Simulation summary

1. BaAg3As2 (C2/m): r²SCAN modulus of rigidity (G) 24.8 GPa, Young's modulus E 65.7 GPa, Poisson's ratio (μ) 0.33, density 7.44 g/cm^3, bulk modulus (K) 62.6 GPa, elastic anisotropy index Aᵁ 0.38
2. β-Sr2GeN2: r²SCAN modulus of rigidity (G) 38.3 GPa, Young's modulus E 96.5 GPa, Poisson's ratio (μ) 0.26, density 4.87 g/cm^3, bulk modulus (K) 66.6 GPa, elastic anisotropy index Aᵁ 0.24
3. HfTa2Al4 (I4/mmm): r²SCAN modulus of rigidity (G) 98.3 GPa, Young's modulus E 241 GPa, Poisson's ratio (μ) 0.23, density 8.92 g/cm^3, bulk modulus (K) 148 GPa, elastic anisotropy index Aᵁ 0.22
4. Ba2Au2Zn3 (C2/m): r²SCAN modulus of rigidity (G) 16.9 GPa, Young's modulus E 45.7 GPa, Poisson's ratio (μ) 0.35, density 8.22 g/cm^3, bulk modulus (K) 49.6 GPa, elastic anisotropy index Aᵁ 0.67
5. Pd3Cu3B (Fd-3m): r²SCAN modulus of rigidity (G) 58.0 GPa, Young's modulus E 157 GPa, Poisson's ratio (μ) 0.36, density 10 g/cm^3, bulk modulus (K) 185 GPa, elastic anisotropy index Aᵁ 0.04
6. Ta9Nb4O10 (P4/mmm): r²SCAN modulus of rigidity (G) 120 GPa, Young's modulus E 312 GPa
7. SrAlSiN3 (P2_1): r²SCAN modulus of rigidity (G) 102 GPa, Young's modulus E 255 GPa
8. CaMg2Rh2 (P4/mbm): r²SCAN modulus of rigidity (G) 39.7 GPa, Young's modulus E 103 GPa, Poisson's ratio (μ) 0.30, density 5.47 g/cm^3, bulk modulus (K) 84.9 GPa, elastic anisotropy index Aᵁ 0.07
9. Lu3RuO7 (Amm2): r²SCAN modulus of rigidity (G) 85.7 GPa, Young's modulus E 216 GPa, Poisson's ratio (μ) 0.26, density 9.10 g/cm^3, bulk modulus (K) 141 GPa, elastic anisotropy index Aᵁ 0.44
10. ZrTi4Ru5 (P4/mmm): r²SCAN modulus of rigidity (G) 107 GPa, Young's modulus E 276 GPa, Poisson's ratio (μ) 0.29, density 8.73 g/cm^3, bulk modulus (K) 220 GPa, elastic anisotropy index Aᵁ 0.44
11. OsAs2Se (P21/c): GGA-PBEsol modulus of rigidity (G) 87 GPa, Young's modulus E 214 GPa
12. BaHf12S8 (P2_1/m): r²SCAN modulus of rigidity (G) 56 GPa, Young's modulus E 142 GPa